{"compound": "SrTa4O11", "space_group": "P6322, #182", "method": "r²SCAN+rVV10", "maximum Brillouin figure of merit n⁷p²/(ρv) [10⁻⁹ m² s/kg]": 235.2, "pressure dependence of the mean index of refraction d⟨n⟩/dP [10⁻³ per GPa]": -0.35, "maximum M2 (longitudinal acoustic mode) [10⁻¹⁵ s³/kg]": 3.90}
{"compound": "Ba2NdBiO6", "space_group": "C2/m, #12", "method": "r2SCAN", "maximum Brillouin figure of merit n⁷p²/(ρv) [10⁻⁹ m² s/kg]": 32.1, "pressure dependence of the mean index of refraction d⟨n⟩/dP [10⁻³ per GPa]": -1.86, "maximum stress-optic constant C [per TPa]": 19.72, "maximum M2 (longitudinal acoustic mode) [10⁻¹⁵ s³/kg]": 1.14}